## 3R-WS2 [R3m]
HSE06+D3 results
cell volume (hexagonal axes, 9 atoms): 162.0 Å³

## Ba2 Ru2 Sb4 Zn1 [P-42_1m, tetragonal]
r2SCAN meta-GGA results
cell volume (18 atoms): 520.4 Å³

## Hg1 Mg3 O4 [Cmmm, orthorhombic]
revTPSS results
cell volume: 174.5 Å³
number of formula units Z: 2

## Cu3 O1 Rb1 Se1 [P3m1, trigonal]
r2SCAN meta-GGA results
cell volume (6 atoms): 138.7 Å³
volume per atom: 23.11 Å³

## Al2 Ta1 [P6/mmm, hexagonal]
SevenNet-l3i5 (machine-learned potential) results
cell volume (3 atoms): 48.32 Å³

## LiPd2Cd [Fm-3m]
DFT (PBE) results
cell volume (Z = 4): 254.6 Å³

## H5 Pd1 Y3 [Pmmm, orthorhombic]
r2SCAN meta-GGA results
cell volume: 115.6 Å³
number of formula units Z: 1

## tausonite (strontium titanate)
DFT-LDA results
cell volume (5 atoms): 57.60 Å³

## potassium metaantimonate (KSbO3) [R-3, rhombohedral]
DFT-LDA results
cell volume (hexagonal axes, 30 atoms): 451.0 Å³
volume per atom: 15.03 Å³

## BaHfH6 [C2/m]
PET-OMAD-S (machine-learned potential) results
cell volume (16 atoms): 149.7 Å³

## hafnium carbonate (Hf(CO3)2) [P-3, trigonal]
r2SCAN+rVV10 results
cell volume: 104.6 Å³
number of formula units Z: 1

## Rb2RuCl4Br2 [I4/mmm]
AM05 results
cell volume: 526.0 Å³
number of atoms in the cell: 18

## Heusler ScNi2Sn [Fm-3m]
MS2 results
cell volume: 236.5 Å³
number of formula units Z: 4

## Mo3 W1 [Fm-3m, cubic]
DFT-LDA results
cell volume: 242.9 Å³
number of formula units Z: 4
volume per atom: 15.18 Å³

## Mo4 Nb5 Ta3 [I4/mmm, tetragonal]
HSE06 hybrid DFT results
cell volume: 407.1 Å³
number of atoms in the cell: 24

## UIrAl [P-62m]
DFT-LDA results
cell volume (9 atoms): 159.9 Å³
volume per atom: 17.77 Å³